crystal & symmetry & functional & result \\
\hline
cubic cesium tin triiodide & #221 & r2SCAN+rVV10 & barycentre of the filled part of the I 5p band referenced to the valence band edge E_v -3.26 eV \\
Bi2Te3 (bismuth(III) telluride) & #42 & r2SCAN+rVV10 & barycentre of the filled part of the Te 5p band referenced to the valence band edge E_v -2.26 eV \\
RbPuGeSe3 & #11 & r2SCAN+rVV10 & barycentre of the filled part of the Ge 4s band referenced to the valence band edge E_v -7.63 eV; 4p-projected electron count per Ge site in the occupied bands 2.1; 4p-projected electron count per Se site in the occupied bands 4.6; barycentre of the filled part of the Se 4p band referenced to the valence band edge E_v -2.68 eV \\
Rb2PbSeS2 & #2 & r2SCAN+rVV10 & barycentre of the filled part of the Se 4p band referenced to the valence band edge E_v -0.72 eV; 3p-projected electron count per S site in the occupied bands 4.8; barycentre of the filled part of the S 3p band referenced to the valence band edge E_v -1.26 eV \\
KCuZrCl6 & P-31c & r2SCAN+rVV10 & barycentre of the filled part of the Cl 3p band referenced to the valence band edge E_v -4.18 eV \\
PdPaI6 & C2/m & r2SCAN+rVV10 & barycentre of the filled part of the I 5p band referenced to the valence band edge E_v -2.67 eV \\
Cs6InAs3 & P21/m & r2SCAN+rVV10 & barycentre of the filled part of the As 4s band referenced to the valence band edge E_v -9.03 eV; 4p-projected electron count per As site in the occupied bands 4.5; barycentre of the filled part of the As 4p band referenced to the valence band edge E_v -0.73 eV \\
RbCaSbBr6 & #149 & r2SCAN+rVV10 & barycentre of the filled part of the Br 4p band referenced to the valence band edge E_v -1.73 eV \\
CuAlTeS & #9 & r²SCAN & barycentre of the filled part of the Te 5p band referenced to the valence band edge E_v -3.09 eV; 3p-projected electron count per S site in the occupied bands 4.8; barycentre of the filled part of the S 3p band referenced to the valence band edge E_v -4.57 eV \\